r²SCAN+D4 run on rhombohedral PtTe in No. 166 finished: interlayer slip barrier per unit area = 11.82 meV/Å², interlayer sliding barrier (at the harder gap if there are two) = 11.82 meV/Å²